Computed values

r2SCAN+rVV10 predicts that fcc Ni(110)/α-GaF3(10-14) (remark: this method failed a lab check: work of separation) has a work of separation per unit area of 1.03 J m⁻².
r2SCAN+rVV10 predicts that zircon-type TbAsO4(100)/trigonal Hf2N2S(0001) has a work of separation per unit area of 1.17 J m⁻², a shortest film–substrate distance of 2.12 Å and an interfacial dipole of -0.43 eV.
r2SCAN+rVV10 predicts that P-3m1 BaMg2Bi2(0001) on P63/mmc BN(0001) has a work of separation per unit area of 0.306 J m⁻², a shortest film–substrate distance of 3.17 Å and an interfacial dipole of 0.752 eV.
r2SCAN+rVV10 gives face-centered cubic Pt(100)/cubic LaMg2(100) a work of separation per unit area of 4.45 J m⁻², a shortest film–substrate distance of 2.55 Å and a work function difference (Pt minus LaMg2) of 2.89 eV.
r2SCAN+rVV10 predicts that hexagonal GaN(10-10)/tetragonal CaMoO4(101) has a work of separation per unit area of 1.00 J m⁻², a shortest film–substrate distance of 1.94 Å and an interfacial dipole of 1.62 eV.
r2SCAN+rVV10 predicts that hexagonal Re(0001)/wolframite-type ZnWO4(010) (remark: this method failed a lab check: work of separation) has a work of separation per unit area of 1.39 J m⁻².
r2SCAN+rVV10 gives tetragonal ZrSiS(001)/hexagonal LaCu2(0001) a work of separation per unit area of 1.65 J m⁻², a shortest film–substrate distance of 2.98 Å and a work function difference (ZrSiS minus LaCu2) of 2.10 eV.
r2SCAN+rVV10 predicts that trigonal AlPO4(10-10)/orthorhombic MgSiN2(010) has a work of separation per unit area of 1.31 J m⁻², a shortest film–substrate distance of 1.77 Å and an interfacial dipole of -1.11 eV.
r2SCAN+rVV10 gives orthorhombic LaYO3(110)/trigonal BaMg2As2(0001) a work of separation per unit area of 1.31 J m⁻², a shortest film–substrate distance of 1.92 Å and an interfacial dipole of -1.56 eV.
r2SCAN+rVV10 predicts that Ta-terminated TaN(10−12) (tungsten carbide structure) with a Bi(0001) overlayer has an interface separation energy of 2.18 J m⁻², a Wad (capped at 2γ_metal) of 0.62 J m⁻², a θc of 0 degrees and a film–substrate separation of 1.92 Å.
r2SCAN+rVV10 gives tetragonal SrAu2O4(112)/tetragonal MgF2(110) a work of separation per unit area of 1.10 J m⁻², a shortest film–substrate distance of 2.01 Å and an interfacial dipole of -0.30 eV.
r2SCAN+rVV10 predicts that hexagonal TaSi2(10-10)/orthorhombic TiGe2(111) has a work of separation per unit area of 2.79 J m⁻², a shortest film–substrate distance of 2.50 Å and a work function difference (TaSi2 minus TiGe2) of -0.518 eV.
r2SCAN+rVV10 predicts that monoclinic TaON(11-1)/zinc-blende AgI(100) has a work of separation per unit area of 0.38 J m⁻², a shortest film–substrate distance of 2.29 Å and an interfacial dipole of -0.45 eV.
r2SCAN+rVV10 predicts that rhombohedral NaErS2(10-14)/tetragonal Cu2ZnSnSe4(001) has a work of separation per unit area of 0.86 J m⁻², a shortest film–substrate distance of 2.29 Å and an interfacial dipole of -0.83 eV.
r2SCAN+rVV10 predicts that tetragonal ScVO4(101)/cubic ZnS(110) has a work of separation per unit area of 0.62 J m⁻², a shortest film–substrate distance of 2.08 Å and an interfacial dipole of -0.94 eV.
r2SCAN+rVV10 predicts that Fddd TiGe2(111) on P63/mmc Os(0001) has a work of separation per unit area of 3.48 J m⁻², a shortest film–substrate distance of 2.39 Å and a work function difference (TiGe2 minus Os) of -1.01 eV.